Computed values

## GaSrSb [No. 62]
PET-OMAD-S (machine-learned potential) results
cell volume: 353.0 Å³
number of formula units Z: 4

## Rh2LaP2 [No. 129]
DFT (r2SCAN) results
unit-cell volume (10 atoms): 169.5 Å³

## Sn4NbS6Se4 [No. 156]
r²SCAN+D3(BJ) results
unit cell volume: 352.2 Å³
number of atoms in the cell: 15

## Mo3TiS8 [No. 187]
PBE+D3(BJ) results
volume of the conventional unit cell (12 atoms): 209.6 Å³

## CuThSe [P4/nmm]
DFT (r2SCAN) results
volume of the unit cell (6 atoms): 137.5 Å³
volume per atom: 22.92 Å³

## ZnAuSrBa [No. 38]
DFT (r2SCAN) results
unit cell volume: 260.6 Å³
number of formula units Z: 2

## SnCaCs2O4 [No. 36]
DFT (r2SCAN) results
unit cell volume: 759.0 Å³
number of atoms in the cell: 32

## GaIn2AsP2 [No. 8]
DFT (r2SCAN) results
conventional cell volume (12 atoms): 274.3 Å³

## C15 ZrMo2 [Fd-3m]
DFT (r2SCAN) results
unit cell volume (Z = 8): 437.5 Å³

## NbCuCs2Te4 [No. 70]
DFT (r2SCAN) results
unit cell volume: 2601 Å³
number of formula units Z: 8

## MnVCl6 [Fdd2]
DFT (PBE) results
volume of the conventional unit cell (64 atoms): 1651 Å³

## Ni4InSb [P-6m2]
DFT (LDA) results
cell volume V: 78.09 Å³
number of atoms in the cell: 6
volume per atom: 13.01 Å³

## LiLu2O3(OH) [Pm]
PBE0 results
conventional cell volume: 85.84 Å³
number of formula units Z: 1

## HgZn3Se2Te2 [No. 38]
DFT (PBEsol) results
volume of the unit cell (16 atoms): 426.9 Å³

## MoCrV2 [No. 123]
HISS results
conventional cell volume: 51.81 Å³
number of atoms in the cell: 4

## YCa2KO4 [No. 42]
DFT (r2SCAN) results
volume of the conventional unit cell (32 atoms): 471.7 Å³

## AlPtPd2 [No. 123]
DFT (PBEsol) results
unit cell volume (4 atoms): 57.10 Å³

## ScInNa2S4 [No. 164]
r²SCAN0 results
volume of the conventional unit cell: 164.8 Å³
number of atoms in the cell: 8

## TiZr11Ge2N4Te2 [No. 25]
DFT (r2SCAN) results
volume of the conventional unit cell: 346.0 Å³
number of formula units Z: 1

## Ni3CoW3NbGe4 [No. 6]
r²SCAN+rVV10 results
conventional cell volume: 160.9 Å³
number of atoms in the cell: 12

## Nb2PdS5 [No. 12]
DFT (PBE) results
cell volume V (Z = 4): 623.0 Å³
volume per atom: 19.47 Å³

## V3Fe4Ga [Pmmm]
DFT (PBEsol) results
cell volume: 90.83 Å³
number of formula units Z: 1

## Ir3Mn2Ge2 [No. 139]
DFT (r2SCAN) results
cell volume V (14 atoms): 210.0 Å³
volume per atom: 15.00 Å³

## PbTe [No. 194]
r²SCAN+rVV10 results
volume of the unit cell (4 atoms): 137.6 Å³
volume per atom: 34.40 Å³

## TlRuO4 [P1]
DFT (r2SCAN) results
unit cell volume (42 atoms): 538.9 Å³

## Al3W3NbTa2Ti3 [No. 44]
DFT (PBEsol) results
conventional cell volume: 385.9 Å³
number of formula units Z: 2
volume per atom: 16.08 Å³

## MnCoRb2Se4 [No. 70]
r²SCAN+rVV10 results
unit cell volume: 1827 Å³
number of atoms in the cell: 64

## Tl2SnCl6 [Fm-3m]
DFT (r2SCAN) results
unit cell volume: 1007 Å³
number of atoms in the cell: 36

## RbLu2F7 [P63/m]
DFT (r2SCAN) results
conventional cell volume (20 atoms): 329.2 Å³

## TaAgBa2O5 [No. 65]
DFT (r2SCAN) results
conventional cell volume (Z = 2): 292.3 Å³

## Li2AuP [P63/mmc]
MACE-MPA-0 (machine-learned potential) results
unit cell volume: 124.9 Å³
number of atoms in the cell: 8

## Y2La3Si5 [No. 12]
DFT (r2SCAN) results
volume of the conventional unit cell (40 atoms): 974.0 Å³
volume per atom: 24.35 Å³